Pd2HgP2S2 (space group P21/c) by r²SCAN+rVV10 → ρ 6.14 g/cm^3, formation energy ΔEcp relative to the most competing phases 82 meV per atom, E_coh 3.62 eV/atom
Ba2ScPaO6 (space group Fm-3m), no spin by r²SCAN+U → ρ 6.85 g/cm^3
BaSrNH (space group P3m1) by r²SCAN+rVV10 → ρ 4.69 g/cm^3, formation energy ΔEcp relative to the most competing phases 13 meV per atom, E_coh 3.59 eV/atom
ZnCrWO7 (space group P21) by DFT (r2SCAN) → ρ 4.20 g/cm^3, formation energy ΔEcp relative to the most competing phases 88 meV per atom, E_coh 5.18 eV/atom